La6CrO12 in R-3, electrons by HSE06 + SOC (remark: The electrons are so heavy that they may hop rather than move in bands, which the calculation assumes) -> Seebeck coefficient S at T = 900 K and doping concentration 1e+18 cm⁻³ -828 μV/K, Seebeck coefficient S at T = 900 K and doping concentration 1e+19 cm⁻³ -630 μV/K, Seebeck coefficient S at T = 900 K and doping concentration 1e+20 cm⁻³ -431 μV/K, Seebeck coefficient S at T = 900 K and doping concentration 1e+21 cm⁻³ -230 μV/K
tetragonal ordered Ta₀.₅Nb₀.₅Mo in P4/mmm by DFT (r2SCAN) -> real part ε1 of the complex permittivity for 633 nm light -3.5, imaginary dielectric function ε2(633 nm) 18
rhombohedral Eu₃As₂S₈ in R3̄c, (0001)-oriented surface, terminated by As over 3 S by r2SCAN+rVV10 -> workfunction 5.29 eV
rhombohedral Ti₃N in R3̄c, (101̄0)-oriented surface, terminated by Ti₃N over Ti₃N by DFT (r2SCAN) -> out-of-plane displacement of outer titanium atoms (positive away from the slab centre) -0.08 angstrom, out-of-plane displacement of outer nitrogen atoms (positive away from the slab centre) -0.15 angstrom